Crystal; Symmetry; Theory; Result
Hf2Rh2Cu2InAl; P-4m2; r2SCAN; formation energy from the elements -0.59 eV atom⁻¹
Y3Co6Al2; Im-3m, No. 229; r2SCAN; density of states at the Fermi energy 0.82 per eV per atom
Ca2Rh2Zn; Immm, No. 71; r2SCAN; "bare conduction-electron plasma energy E_p 4.11 eV; unscreened plasma energy (minimum over polarisation directions) 2.98 eV; lowest-energy plasmon 7.07 eV; plasmonic quality factor −ε_1/ε_2 at 633 nm 0.04; solar absorptance at zero transmittance 46 %; fraction of daylight transmitted by a 10-nm-thick film 34 %"
Ca3Mg2Al; Cmmm; r2SCAN; "Ca 3d PDOS at E_F (states/eV/Ca atom) 0.61; Al 3p PDOS at E_F (states/eV/Al atom) 0.78"